Calculated properties

Compound, Space group, Functional, ρ [g/cm^3], Energy relative to the most stable decomposition products [meV atom⁻¹], E_coh [eV/atom], DOS at E_F [per eV per atom]
LiV2N3, "Cmcm, No. 63", DFT-r2SCAN, 4.12, 9, 5.35, 0.39